Formula  Symmetry  Theory  Result
PtSiGe  Pmn21  LDA  unit cell volume (6 atoms) 98.58 Å³; volume per atom 16.43 Å³
magnesium cadmium zinc oxide MgCdZn2O4  I4/mmm  PBE+D3  unit cell volume 349.0 Å³; number of formula units Z 4; volume per atom 10.91 Å³
cubic potassium tantalum oxide  -  r2SCAN  volume of the unit cell 63.55 Å³; number of atoms in the cell 5
rock salt tantalum(IV) carbide  Fm-3m  LAK  volume of the unit cell 90.67 Å³; number of formula units Z 4; volume per atom 11.33 Å³
Ge1 Si1  P6_3/mmc  RPBE  unit cell volume 74.99 Å³; number of formula units Z 2; volume per atom 18.75 Å³
Cs2LiAsO4  Cmc21  HSE06  cell volume V 612.8 Å³; number of atoms in the cell 32; volume per atom 19.15 Å³
Cr-Al compound Cr4Al  I4/m  r2SCAN  conventional cell volume 132.0 Å³; number of atoms in the cell 10
cubic perovskite caesium calcium fluoride  -  PBE+D3(BJ)  conventional cell volume 94.90 Å³; number of formula units Z 1
CsHgZnF6  P42/mmc  r2SCAN  unit cell volume (Z = 2) 302.6 Å³
RhPt6Cu  C2/m  r2SCAN  unit cell volume 235.5 Å³; number of formula units Z 2
tantalum manganese lead silicide TaMnPb2Si2  C2/m  PBEsol  unit-cell volume 228.5 Å³; number of formula units Z 2
Mg-Y-Sc-Pt compound MgYScPt2  F222  r²SCAN+SOC  unit cell volume (20 atoms) 413.2 Å³
Hf-Zr compound HfZr4  Immm  r2SCAN  volume of the unit cell 229.0 Å³; number of formula units Z 2; volume per atom 22.90 Å³
aluminum indium gallium antimonide AlInGaSb3  P1  PBE  cell volume (12 atoms) 384.5 Å³
BaPdPtAl5  Imm2  r2SCAN  unit-cell volume 318.6 Å³; number of atoms in the cell 16
C6 Si5 Sn3  R3m  PET-MAD-S 1.6 (machine-learned potential)  unit-cell volume (hexagonal axes, 42 atoms) 618.4 Å³
Cs1 H6 K1 Rb1 Sc1  F-43m  MACE-MPA-0 (machine-learned potential)  unit-cell volume 797.2 Å³; number of formula units Z 4
Hf-Rh-Cu compound Hf2RhCu3  P4mm  PBEsol  volume of the unit cell (Z = 1) 89.69 Å³
Sr6Mn3RuO14  Amm2  r²SCAN+U  volume of the unit cell (Z = 2) 601.9 Å³
TaVSi  P4/nmm  r2SCAN  volume of the conventional unit cell 87.06 Å³; number of formula units Z 2
BST 50/50  P4mm  PET-MAD-S 1.6+D3(BJ) (machine-learned potential)  volume of the unit cell 122.7 Å³; number of atoms in the cell 10; volume per atom 12.27 Å³
Cd8 Mg3 Sr1 Te16 Zn4  I-4  HSEsol  unit-cell volume (Z = 2) 2111 Å³; volume per atom 32.99 Å³
Ba2 Cu2 Se2 Te1  P-1  PET-OMat-S+D3(BJ) (machine-learned potential)  cell volume (Z = 1) 192.5 Å³
InAlN2  P3m1  PBEsol  volume of the unit cell 51.61 Å³; number of formula units Z 1
MgCdGe2O6  R3  PBE  unit-cell volume (hexagonal axes) 327.7 Å³; number of atoms in the cell 30; volume per atom 10.92 Å³
PtHfIrO6  Pmn21  r2SCAN  cell volume V 204.1 Å³; number of formula units Z 2
Cs2TaNiSe4  C2/c  r²SCAN+rVV10  unit cell volume (Z = 4) 1045 Å³
Co1 Mg1 O4 Si1  Pnma  r²SCAN+U  unit cell volume (Z = 4) 293.2 Å³; volume per atom 10.47 Å³
ZnIn3Ga3Ge2  P-62m  r2SCAN  conventional cell volume 186.7 Å³; number of formula units Z 1
yttrium rhodium silicide YRh2Si2  I4/mmm  SCAN  unit-cell volume 159.9 Å³; number of atoms in the cell 10
K1 Na1 Nb1 O5 Sm1  P4/nmm  PBEsol  cell volume 262.7 Å³; number of atoms in the cell 18
lanthanum yttrium indium selenide La2YIn3Se6  C2/m  PBEsol  unit cell volume (Z = 2) 701.3 Å³